Computed values

1. MgSnAsP (I212121): r2SCAN+rVV10 vib. free energy (50 K) 37 meV/atom, vib. free energy (100 K) 34 meV/atom, vib. free energy (200 K) 16 meV/atom, vib. free energy (298 K) -11 meV/atom, vib. free energy (600 K) -137 meV/atom, vib. free energy (1000 K) -363 meV/atom